Calculated properties

Calculations on AgNiF3 (Cmcm) with r2SCAN+U and HSE06 yield a strongest infrared line of 343 cm-1, a strongest infrared line's intensity of 264 km/mol, a total infrared intensity of 974 km/mol and a highest polar longitudinal frequency of 534 cm-1.
With r²SCAN, we obtain for Sr3Ta4O12F2 (R-3m) a strongest infrared line of 310 cm-1, a strongest infrared line's intensity of 7565 km/mol, a total infrared intensity of 32337 km/mol and a highest polar longitudinal frequency of 755 cm-1.
Calculations on HfTeO5 (C2/c) with r²SCAN yield a strongest infrared line of 769 cm-1, a strongest infrared line's intensity of 2202 km/mol, a total infrared intensity of 7493 km/mol and a highest polar longitudinal frequency of 972 cm-1.
With r2SCAN+U and HSE06, we obtain for SrCaNiF6 (P-31c) a strongest infrared line of 348 cm-1, a strongest infrared line's intensity of 1186 km/mol, a total infrared intensity of 2050 km/mol and a highest polar longitudinal frequency of 489 cm-1.